crystal, symmetry, system, functional, remark, result, expt.
SrCaP2, P-62m, -, DD-RSH-CAM with spin-orbit coupling, -, calculated difference between the lowest direct and fundamental band gaps (E_dir − Eg) in DD-RSH-CAM 0.67 eV, -
amorphous Sn7Te62S31, -, -, r²SCAN+rVV10, a learned potential made the glass, harmonic cV at 500 K 0.252 J g⁻¹ K⁻¹; harmonic cV at 600 K 0.253 J g⁻¹ K⁻¹, -
RbSrCl3, "P4/mbm, tetragonal", -, BEEF-vdW, -, calculated direct band gap 5.036 eV, -
(221) YbGa7Al7SiAs16 surface, "C2, monoclinic", -, r²SCAN, -, surface energy γ 0.71 J/m², -
Cs5AgO2Te, P4/mmm, -, r²SCAN+rVV10, -, closest Ag–O contact distance 2.01 Å; closest Cs–O contact distance 2.91 Å; closest Cs–Te contact distance 3.94 Å, -
LuCoGe, "Pnma, orthorhombic", -, r²SCAN, "metallic, and in good metals electrons carry most of the heat", K/G 1.44; speed of sound (longitudinal) 4.51 km/s; transverse elastic wave velocity vt 2.70 km/s; average acoustic velocity 2.99 km/s; Debye temperature 349 K; minimal lattice thermal conductivity (k_min) 0.85 W/m-K, -
Sc3MnC4, Immm, -, r²SCAN, -, stiffness matrix element C11 299 GPa; stiffness matrix element C12 75.0 GPa; stiffness matrix element C13 86.6 GPa; stiffness matrix element C22 402 GPa; stiffness matrix element C23 56.4 GPa; stiffness matrix element C33 373 GPa, -
CuMg2CoN2, "Pmmm, orthorhombic", -, HSE06, -, calculated bandgap energy 0.00 eV, -
KPb2TiBr8, "P-1, triclinic", -, r²SCAN+U+rVV10, -, Ti-projected spin moment magnitude from a calculation with spin-orbit coupling 0.88 μ_B; net spin moment μS from a spin-orbit calculation 1.00 μB per formula unit, -
AgFeSe2, "I-42d, tetragonal", same cell size and shape as AgFeS2, HISS, -, calculated direct band gap 2.052 eV; largest on-site spin moment 3.739 μ_B, -
ScRh3P2, "C2/m, monoclinic", -, r²SCAN, -, imaginary part of the interband dielectric function at 0.5 eV 46; imaginary part of the interband dielectric function at 0.75 eV 30; imaginary part of the interband dielectric function at 1 eV 30; imaginary part of the interband dielectric function at 1.25 eV 25; imaginary part of the interband dielectric function at 1.5 eV 25; imaginary part of the interband dielectric function at 2 eV 22, -
Cs2Zn3S4, "Ibam, orthorhombic", -, r²SCAN+rVV10, -, K0 36 GPa, -
Ba2Pt6GeSb, "R-3m, rhombohedral", -, r²SCAN, -, absolute value of the nuclear quadrupole coupling constant of germanium 50.4 MHz; highest Ge NQR frequency 8.40 MHz; Sb-site Vzz 3.88 ×10²¹ V/m²; antimony electric field gradient (EFG) asymmetry parameter 0.00; absolute value of the nuclear quadrupole coupling constant of antimony 50.9 MHz; highest Sb NQR frequency 15.3 MHz, -
ScHfZnCd, "P4mm, tetragonal", same cell size and shape as ScHfZnIn, MS0, -, density of electronic states g(E) within roughly 0.2 eV on either side of the Fermi level 0.667 states/eV per atom; ⟨vF⟩ 3.757 10⁵ m/s, -
TiVInC, "P63mc, hexagonal", -, PET-OMat-S (machine-learned potential), -, K0 130 GPa, -
Zr5Al3C, "P63/mcm, hexagonal", "Zr 3d core electrons, reference: zirconium, in space group 194", r²SCAN, -, BE relative to EF 178.57 eV; XPS binding energy shift -0.23 eV; initial-state contribution to the core-level shift -0.38 eV; final-state screening contribution to the chemical shift 0.15 eV, -
La8RhIr4, "R-3m, rhombohedral", -, r²SCAN, -, rhodium electric field gradient (EFG) asymmetry parameter 0.00, -
BaTiF6 (barium fluorotitanate), "R-3m, rhombohedral", -1.2% [11-20] uniaxial strain, r²SCAN, -, lattice parameter a 7.414 Å; unit cell dimension c 7.235 Å; density ρ 4.365 g/cc; mean nearest-neighbour (NN) spacing 1.980 Å; d_min(Ti–first shell) 1.869 Å; first-shell Ti bond distance (max.) 1.871 Å, "unstrained BaTiF6 (BaSiF6 type, R-3m): a = 7.368, c = 7.252 Å"
BaB2S6, "Cmce, orthorhombic", calculated at 600 K, r²SCAN, -, median vg of heat-carrying phonons along the direction of lowest κ 1.5 km/s; median heat-carrier lifetime in the least thermally conductive direction 10 ps, -
Mg4Pt2GaAl, "P-6m2, hexagonal", -, r²SCAN, -, reflectivity for light of wavelength 450 nm 53 %; reflectivity for light of wavelength 550 nm 56 %; reflectivity for light of wavelength 633 nm 51 %; reflectivity for light of wavelength 650 nm 51 %, -
HfTi2C3, "P3m1, trigonal", -, r²SCAN, -, E_f -0.39 eV per atom, -
Ba4Zn, "I4/mmm, tetragonal", -, r²SCAN, -, d ln μ/d ln V of the magnetic moment μ 0.23; bulk modulus −V(∂P/∂V) 11.2 GPa, -
Lu2FeZnO6, "R-3, rhombohedral", -, PBEsol, without LO-TO splitting, highest-frequency Γ mode without LO–TO splitting 677 cm⁻¹, -
zinc-blende beryllium telluride (110)/hexagonal zinc oxide (11-20) junction, -, -, r²SCAN+rVV10, -, separation work 1.20 J/m²; shortest film–substrate distance 1.48 Å; dipole-induced potential shift at the interface 0.467 eV, -